DFT results

Calculations on V2Ag3O8 (space group P-1) with Boltzmann equation in the hybrid HSE06 (remark: without scattering by spins, k-mesh untested) yield a lattice thermal conductivity anisotropy ratio κ_max/κ_min at 300 K (BTE, HSE06) of 4.87, a smallest principal value of the HSE06 BTE lattice thermal conductivity tensor at 300 K of 1.34 W/(m K) and an average lattice thermal conductivity at 300 K (HSE06) of 4.56 W/(m K).